DFT results

1. Pb6SiO8 (#216): GGA-PBEsol static k value 11.9
2. Co2PdTe6 (#162): r²SCAN+rVV10 Co 3d PDOS at EF (states/eV/Co atom) 0.47, Pd 4d PDOS at EF (states/eV/Pd atom) 0.13, Te 5s PDOS at EF (states/eV/Te atom) 0.014, Te 5p PDOS at EF (states/eV/Te atom) 0.45